At the r2SCAN+rVV10 level, the L12 VIr₃ (100)/orthorhombic Li₂PdO₂ (001) interface (remark: this method failed a lab check: work of separation) shows a work of separation per unit area of 1.69 J/m². According to r2SCAN+rVV10, a Cu (001) coating on Ta₂C (011̄2) (anti-CdI2 structure) has an interface separation energy of 3.54 J/m², a work of adhesion Wad (at most 2γ_metal) of 3.54 J/m², a wetting angle θ of 41 deg and a metal–substrate distance of 1.73 Å.